Compound & Space group & Case & Method & Sommerfeld parameter γ [mJ/(mol K²)] \\
\hline
MoGe & P2_13, No. 198 & - & PBEsol+DMFT & 4.004 \\
Co4PtPdNi2 & Cmmm, No. 65 & at 10 GPa & PBEsol+DMFT & 142.88 \\
Rh2AgZn3 & Cmmm, No. 65 & - & PBEsol+DMFT & 2.148 \\
AlNiP & I4/mmm, No. 139 & - & PBEsol+DMFT & 3.099 \\
Sc3Zr3MnBi2 & P-62m & - & PBEsol+DMFT & 48.816 \\
Sc6TaNbO2 & Fm-3m, No. 225 & - & PBEsol+DMFT & 38.20 \\
VS & I4_1md, No. 109 & - & PBEsol+DMFT & 5.950 \\
Ti6In2N & P-3m1, No. 164 & at 3 GPa & PBEsol+DMFT & 36.558 \\